Crystal & Symmetry & System & Functional & Remark & Result \\
\hline
Sc$_2$TiIr$_5$B$_2$ (scandium titanium iridium boride) & #127 & - & r2SCAN meta-GGA & - & wavelength (dip in reflectance) 560 nm; reflectance (dip in reflectance) 49 % \\
K3Tl2CaO6 & C2/m & - & r2SCAN meta-GGA & - & energy above hull 64 meV/atom; cohesive energy 3.61 eV/atom; density 5.79 g/cm³; formation energy with spin-orbit coupling -1.444 eV/atom \\
Ti$_8$C$_5$ (titanium carbide) & #166 & - & r2SCAN meta-GGA & - & logarithmic mean energy of the phonons that couple 38.9 meV; product of λ and the phonons' mean square energy in r2SCAN 399 meV² \\
In$_3$NpF$_7$ (indium neptunium fluoride) & #8 & - & r2SCAN meta-GGA & - & site moments (Np) 2.54 μB \\
ScNi4Pt & F-43m & - & r2SCAN meta-GGA & - & energy of formation -0.44 eV per atom \\
BaP$_2$ (barium phosphide) & #14 & electrons in the conduction band & HSE06 + spin-orbit coupling & - & Seebeck coefficient at 600 K (doping 1e+18 per cm³) -510 μV/K; Seebeck coefficient at 600 K (doping 1e+19 per cm³) -314 μV/K; Seebeck coefficient at 600 K (doping 1e+20 per cm³) -139 μV/K; Seebeck coefficient at 600 K (doping 1e+21 per cm³) -68 μV/K \\
C$_3$H$_3$Br$_2$Cu$_2$N$_3$ & #186 & - & r²SCAN+rVV10 shifted to the HSE06 gap & - & refractive index at 589 nm (across c) 2.49; refractive index at 589 nm (along c) 2.36 \\
Ba2DySbO6 & Fm-3m & N on O's site, in the growth that favours it most & r²SCAN with HSE06 band edges & - & formation energy with Fermi level in mid gap 2.32 eV \\
ZnPo & F-43m & - & r²SCAN+rVV10 & - & mean phonon frequency 108 cm-1; Debye temperature of the mean phonon frequency 206 K; widest phonon gap 45 cm-1; zero point energy 20.0 meV/atom; isochoric specific heat at 298 K 0.177 J/(g K) \\
intermetallic SrRhPdGa$_2$ & #119 & - & r2SCAN meta-GGA & - & resistivity times mean free path along worst axis 19.3 ×10⁻¹⁶ Ω m² \\
BaPtO3 & C2/m, #12 & - & r2SCAN meta-GGA & - & shear modulus 31.1 GPa; Young's modulus 83.0 GPa; Poisson ratio 0.34; density 8.20 g/cm³; hydrostatic bulk modulus 77.8 GPa; universal anisotropy index 3.8 \\
intermetallic LaMg$_2$Au$_2$Zn$_2$ & #166 & - & r2SCAN meta-GGA & - & electrons per atom (filled shells, La 5d) 2.5; band centre from the Fermi level (filled shells, La 5d) -2.13 eV; electrons per atom (filled shells, La 4f) 0.2; band centre from the Fermi level (filled shells, La 4f) -1.64 eV; electrons per atom (filled shells, Au 5d) 9.7; band centre from the Fermi level (filled shells, Au 5d) -5.11 eV \\
intermetallic SrPd$_2$Al & #194 & - & r2SCAN meta-GGA & - & quadrupole coupling size (Pd) 89.6 MHz; highest NQR line (Pd) 26.9 MHz; field gradient Vzz (Al) 3.20 ×10²¹ V/m²; field gradient's asymmetry (Al) 0.00; quadrupole coupling size (Al) 11.3 MHz; highest NQR line (Al) 3.40 MHz \\
Rb$_4$Hg$_3$F$_{10}$ (rubidium mercury fluoride) & #139 & - & r2SCAN meta-GGA & - & gap slope with pressure -33.2 meV/GPa; computed gap slope with log volume 1.59 eV; computed least direct gap slope with log volume -1.78 eV; hydrostatic bulk modulus 47.8 GPa \\
β-(Al$_x$Ga$_{1-x}$)$_2$O$_3$ (x = 0.25)/β-(Al$_x$Ga$_{1-x}$)$_2$O$_3$ (x = 0.375) heterojunction, coherently strained to (−201)-oriented β-Al$_{0.75}$Ga$_{1.25}$O$_3$ & - & - & a dielectric-dependent hybrid + spin-orbit coupling & this method failed a lab check: barrier for holes & hole barrier from the first layer into the second 0.089 eV \\
BiMg$_2$AsO$_6$ & #63 & - & r²SCAN+D3(BJ) & - & mean electronic relative permittivity 3.436; long-wavelength refractive index (mean over directions) 1.853 \\